Calculated properties

With HSE06, we obtain for the (Cr_i–Zn_Si) defect complex in diamond cubic silicon (space group Fd-3m) a transition level above valence band (+1/0) of 0.41 eV, a transition level below conduction band (+1/0) of 0.74 eV, a transition level above valence band (0/-1) of 0.88 eV and a transition level below conduction band (0/-1) of 0.27 eV.
With LDA, we obtain for Ir3Fe3Cu2 (space group Cmmm) (-3.6% isotropic strain within the (001) plane) a density of states within about 0.2 eV of the Fermi level of 0.987 states/eV per atom, a spin polarisation near the Fermi level of -2.16 % and a largest spin moment on one atom of 2.498 μB.
Calculations on CeTiF6 (space group Immm) with HSE06 yield a sizes of the largest moments within atomic spheres (Ce) of 0.94 μB and a sizes of the largest moments within atomic spheres (Ti) of 0.73 μB.
Calculations on LiFeSi2O6 (space group P21/c) (at 600 K) with r²SCAN+U yield a median speed (heat carriers along the worst direction) of 2.5 km/s and a median lifetime (heat carriers along the worst direction) of 2.4 ps.
With r2SCAN, we obtain for Zr4Rh5Ir (space group C2/m) an interband ε2 (0.5 eV) of 68, an interband ε2 (0.75 eV) of 51, an interband ε2 (1 eV) of 40, an interband ε2 (1.25 eV) of 32, an interband ε2 (1.5 eV) of 29 and an interband ε2 (2 eV) of 24.
Calculations on AgNb(AsO4)2 (space group P-3m1) with r2SCAN yield an electrons per atom (filled shells, Ag 4d) of 10, a band centre from the valence band top (filled shells, Ag 4d) of -0.73 eV, an electrons per atom (filled shells, Nb 4d) of 2.5, a band centre from the valence band top (filled shells, Nb 4d) of -4.86 eV, an electrons per atom (filled shells, As 4s) of 0.5 and a band centre from the valence band top (filled shells, As 4s) of -9.06 eV.
Calculations on Sc5Co2Ni (space group I4/mcm) with r2SCAN yield a formation energy of -0.2 eV per atom.
Calculations on MoTa2AlC3 (space group Cm) with r2SCAN yield a density of states within about 0.4 eV of the Fermi level of 0.365 states/eV per atom.
Calculations on Mg3Ag4Ga (space group Immm) with r2SCAN yield a width of hyperbolic range of 0.00 eV and a mean interband ε2 from 800 to 2500 nm of 36.
Calculations on RhAu7 (space group Fm-3m) with r2SCAN yield a states at the Fermi level per eV per atom of its element (Rh 4d) of 1.48 and a states at the Fermi level per eV per atom of its element (Au 5d) of 0.20.
Calculations on Na2AgPbCl6 (space group R3) with r²SCAN+SOC yield a density of states within about 0.4 eV of the Fermi level of 0.258 states/eV per atom.
With HSE06, we obtain for the (110) Ta2WCu surface (space group P4/mmm) (11.5 Å thin film) a work function of 4.9 eV.
Calculations on AgHg2GaS4 (space group I-42m) with r2SCAN yield a highest phonon frequency of 350 cm-1, a highest longitudinal phonon frequency at gamma of 347 cm-1, a mean phonon frequency of 169 cm-1, a Debye temperature of the mean phonon frequency of 323 K, a widest phonon gap of 53 cm-1 and a zero point energy of 31.3 meV/atom.
Calculations on YAuAl (space group Pnma) with r2SCAN yield a reflectance (450 nm) of 45 %, a reflectance (550 nm) of 51 %, a reflectance (633 nm) of 57 % and a reflectance (650 nm) of 58 %.
With r2SCAN, we obtain for Na2PrHoS4 (space group P2/m) a mean electron effective mass of 0.58 electron masses.
With HSE06, we obtain for wurtzite indium antimonide (space group P63mc) (uniaxial strain ε = +1.5% along [0001]) a theoretical smallest direct gap of 0.249 eV, an energy relative to the unstrained cell of 2.101 meV/atom and a uniaxial stress, positive in tension of 1.417 GPa. In experiments on unstrained InSb (sphalerite, F-43m), the band gap is 0.17 eV (300 K, direct).
With RPA+ on r²SCAN's orbitals, we obtain for Mg migration by the vacancy mechanism in GaAs (zinc-blende, on Ga's site, paired with a vacancy of Ga, charge -4) (remark: The guest and the vacancy have formal charges of one sign, so they may repel, and be kept together only by the definition; In r2SCAN a form with the empty site further from the guest, or the host further rearranged, lies up to 0.2 eV below the lowest compact form; The r2SCAN search in 216 sites also met a path whose top is at only about 1.8 eV; this method missed its lab check) a migration barrier (in all three dimensions) of 2.08 eV.
With r2SCAN, we obtain for Li2AgNbS4 (space group Pmn21) an electron density of states mass of 5.8 m_e, an effective density of conduction states at 300 K of 3.5e+20 per cm³, a distance to the next conduction band of 0.00 eV, a hole mass of 3.4 m_e, a hole density of states mass of 3.1 m_e and an effective density of valence states at 300 K of 1.4e+20 per cm³.
With r²SCAN with HSE06 band edges, we obtain for the Al_Mg defect in Ba4MgSi2N6 (space group Fddd) (in the growth limit that most favours this defect) a formation energy with Fermi level at valence band top (charge +1) of -0.79 eV.
With r2SCAN, we obtain for CaCo5As3 (space group Cmcm) a states at the Fermi level of 0.36 per eV per atom.
With rSCAN, we obtain for CaLaAgSe3 (space group P21/m) a mean electron effective mass of 0.49 electron masses.
With r2SCAN, we obtain for Mn5Ru3 (space group Pmmm) a plasma frequency of 3.70 eV, a rms Fermi velocity of 3.44 ×10⁵ m/s, a resistivity times mean free path of 14.1 ×10⁻¹⁶ Ω m², a lowest plasma frequency of 3.27 eV, a highest plasma frequency of 4.25 eV and a resistivity times mean free path along best axis of 11.3 ×10⁻¹⁶ Ω m².
With vdW-DF-C09, we obtain for KAgCl3 (space group R-3c) (R3c before relaxation) a theoretical band gap of 0.0 eV.
Calculations on NbMnIr6 (space group P-6m2) with r2SCAN yield a field gradient Vzz (Nb) of -2.76 ×10²¹ V/m², a field gradient's asymmetry (Nb) of 0.05, a quadrupole coupling size (Nb) of 21.3 MHz, a highest NQR line (Nb) of 3.56 MHz and a field gradient Vzz (Mn) of 0.93 ×10²¹ V/m².
With EV93, we obtain for SrB2PbO6 (space group R-3) a hole mass (harmonic mean over directions) of 2.491 m_e.
Calculations on CsCuF5 (space group C2/m) (fixed CsAgF5 cell) with r2SCAN (remark: without LO-TO splitting) yield a highest zone-center phonon frequency of 667 cm⁻¹.
With r2SCAN, we obtain for Pd8Sb2Se (space group C2/m) a states at the Fermi level of 0.37 per eV per atom.
With r2SCAN, we obtain for the 189Os Mössbauer spectrum of 6H-perovskite Ba3ZnOs2O9 an isomer shift against a source of ¹⁸⁹Ir (Os) of -0.15 mm/s.
Calculations on PbMn4O8 (space group C2/m) with r²SCAN+U, harmonic yield a lowest optical phonon at Γ (negative if imaginary) by r2SCAN+U of -180 cm⁻¹, a highest phonon at Γ without the LO shift by r2SCAN+U of 649 cm⁻¹, a lowest phonon among the waves that double the cell (negative if imaginary) by r2SCAN+U of -107 cm⁻¹, a most imaginary phonon (negative, or 0 if there is none) by r2SCAN+U of -180 cm⁻¹ and a top of the phonon spectrum by r2SCAN+U of 649 cm⁻¹.
Calculations on Y3PtIn3Sn2 (space group P-62m) with r²SCAN+D3(BJ)-ATM yield a formation energy of -0.8 eV per atom.
With r²SCAN+rVV10, we obtain for Sr2ZnBiSb (space group Cmc21) a bulk modulus of 37 GPa.
With r2SCAN, we obtain for Ge7C (space group Amm2) (+1.6% isotropic strain within the (001) plane) a lowest optical phonon at the zone centre (negative if imaginary) of 63.23 cm⁻¹.